Within r2SCAN+U+rVV10, Cs2MnCl5 (I4mm) is found to have a hull distance of 25 meV per atom and a ρ_calc of 3.17 g cm⁻³.
Within DFT (r2SCAN), Ca4FeN4 (Ibca) is found to have a hull distance of 0.0 meV per atom, a cohesive energy of 4.49 eV per atom and a ρ_calc of 3.43 g cm⁻³.
NaTbSe2 (R-3m) was studied in r2SCAN+rVV10 (remark: 4f levels left out), where its hull distance equals 0.0 meV per atom and its ρ_calc equals 5.59 g cm⁻³.
Within DFT (r2SCAN), Ag2Zr(BO3)2 (C2/m) is found to have a hull distance of 50 meV per atom, a cohesive energy of 5.91 eV per atom and a ρ_calc of 5.42 g cm⁻³.
Within DFT (r2SCAN), Ca2Tc3O8 (C2/m) is found to have a hull distance of 29 meV per atom, a cohesive energy of 5.74 eV per atom and a ρ_calc of 5.08 g cm⁻³.
Within r2SCAN+rVV10, Rb5AmO4 (Pmmn) is found to have a hull distance of 11 meV per atom, a cohesive energy of 3.53 eV per atom, a ρ_calc of 4.89 g cm⁻³ and a formation energy per atom including spin-orbit coupling of -1.742 eV per atom.
Within DFT (r2SCAN), HgNp(PO4)2 (C2/m) is found to have a hull distance of 5 meV per atom, a cohesive energy of 5.29 eV per atom, a ρ_calc of 5.56 g cm⁻³ and a formation energy per atom including spin-orbit coupling of -2.429 eV per atom.
Sr2PbZrO6 (P2_1/c) was studied in DFT (r2SCAN), where its hull distance equals 0.0 meV per atom, its cohesive energy equals 5.68 eV per atom, its ρ_calc equals 6.63 g cm⁻³ and its formation energy per atom including spin-orbit coupling equals -2.737 eV per atom.
CaAgCoF6 (Cc) was studied in r2SCAN+U, where its hull distance equals 69 meV per atom and its ρ_calc equals 4.14 g cm⁻³.
Ca2CuFeO3Se (P4/nmm) was studied in DFT (r2SCAN), where its hull distance equals 11 meV per atom, its cohesive energy equals 5.05 eV per atom and its ρ_calc equals 4.81 g cm⁻³.
TlBaZnBr5 (C2/c) was studied in r2SCAN+rVV10, where its hull distance equals 99 meV per atom, its cohesive energy equals 3.20 eV per atom, its ρ_calc equals 4.45 g cm⁻³ and its formation energy per atom including spin-orbit coupling equals -1.461 eV per atom.
RbK(OH)2 (I4/m) was studied in DFT (r2SCAN), where its hull distance equals 27 meV per atom, its cohesive energy equals 3.39 eV per atom and its ρ_calc equals 3.09 g cm⁻³.
Li3CeU2Se6 (C2/m) was studied in DFT (r2SCAN), where its hull distance equals 16 meV per atom, its cohesive energy equals 4.59 eV per atom and its ρ_calc equals 6.17 g cm⁻³.
Sr5Ca4Mg2 (Pbam) was studied in DFT (r2SCAN), where its hull distance equals 47 meV per atom, its cohesive energy equals 1.88 eV per atom and its ρ_calc equals 2.15 g cm⁻³.
Within r2SCAN+rVV10, Mg5O(OH)8 (P-3m1) is found to have a hull distance of 10 meV per atom, a cohesive energy of 4.43 eV per atom and a ρ_calc of 2.58 g cm⁻³.
PbCoBr4 (Cmcm) was studied in r2SCAN+U+rVV10, where its hull distance equals 80 meV per atom, its ρ_calc equals 5.00 g cm⁻³ and its formation energy per atom including spin-orbit coupling equals -0.738 eV per atom.